With r2SCAN, we obtain for ordered PbZr₀.₅Ti₀.₅O₃ (I4mm) a band edge's slope at 300 K (conduction edge at a fixed lattice) of -0.01 meV/K, a band edge's zero point shift (conduction edge at a fixed lattice) of -157 meV and a band edge's shift at 300 K (conduction edge at a fixed lattice) of -147 meV.

Calculations on chalcopyrite AgInSe2 (I-42d) with r2SCAN yield a band edge's slope at 300 K (conduction edge at a fixed lattice) of 0.00 meV/K, a band edge's zero point shift (conduction edge at a fixed lattice) of -11 meV and a band edge's shift at 300 K (conduction edge at a fixed lattice) of -8 meV.

Calculations on perovskite SrBiO₃ with r2SCAN yield a band edge's slope at 300 K (conduction edge at a fixed lattice) of -0.18 meV/K, a band edge's zero point shift (conduction edge at a fixed lattice) of -110 meV and a band edge's shift at 300 K (conduction edge at a fixed lattice) of -132 meV.